At the PBEsol level, Pd2Te3 (space group R-3) shows a conventional cell volume (hexagonal axes, Z = 6) of 701.7 Å³.
At the PET-OMat-S (machine-learned potential) level, ordered Mg0.5Zn0.5Se (space group P3m1) shows a volume of the conventional unit cell (4 atoms) of 101.2 Å³.
At the HSE06 level, PbGe3 (space group C2/m) shows a unit cell volume (Z = 4) of 433.8 Å³.
At the PET-OMat-S (machine-learned potential) level, MgCdSSe (space group P3m1) shows a unit cell volume of 106.0 Å³ and a number of formula units Z of 1.
According to r2SCAN, CsAg3S2 (space group C2/m) has a volume of the unit cell (24 atoms) of 586.8 Å³.
According to PET-OMAD-S (machine-learned potential), Cd7STe6 (space group R3m) has a unit cell volume (hexagonal axes) of 1377 Å³, a number of atoms in the cell of 42 and a volume per atom of 32.80 Å³.
At the PET-OMAD-S (machine-learned potential) level, In4AlGaP6 (space group P1) shows a conventional cell volume of 566.0 Å³ and a number of atoms in the cell of 24.
At the r2SCAN level, Ba2Rh4Sn3Bi (space group P-4m2) shows a conventional cell volume of 237.9 Å³ and a number of atoms in the cell of 10.
According to r2SCAN, inverse Heusler Fe2CoSi (space group F-43m) has a volume of the unit cell (16 atoms) of 172.5 Å³.
At the r2SCAN level, LiGaPo2 (space group I-42d) shows a volume of the unit cell (16 atoms) of 529.6 Å³.
At the rMS-RPBEl level, Mg3GeSe4 (space group I-42m) shows a cell volume V (16 atoms) of 455.6 Å³ and a volume per atom of 28.48 Å³.
According to r2SCAN, Tl2ZrBr6 (space group C2/m) has a cell volume V (18 atoms) of 601.9 Å³.
According to B3LYP, Ca26ThC27Se9 (space group P3m1) has a unit cell volume of 1228 Å³, a number of formula units Z of 1 and a volume per atom of 19.49 Å³.
At the PBEsol level, YCoS3 (space group Pm-3m) shows a unit cell volume (Z = 1) of 85.46 Å³.
At the r2SCAN level, LaWN3 (space group R3c) shows a volume of the unit cell (hexagonal axes, Z = 6) of 389.1 Å³.
According to PET-OMat-S (machine-learned potential), NaCl-type CdSe has a cell volume of 189.9 Å³, a number of atoms in the cell of 8 and a volume per atom of 23.74 Å³.